Calculated properties

[DFT-r2SCAN] AlB2-type NbB₂: cell volume V (Z = 1) = 27.69 Å³, volume per atom = 9.230 Å³
[DFT-PBEsol] Sc8Si [I4/mmm]: cell volume V = 391.0 Å³, number of formula units Z = 2